Computed values

At the PBEsol level, AlCr<sub>2</sub>YO<sub>6</sub> (R3, rhombohedral) shows a cell volume V (hexagonal axes) of 307.2 Å³, a number of formula units Z of 3 and a volume per atom of 10.24 Å³.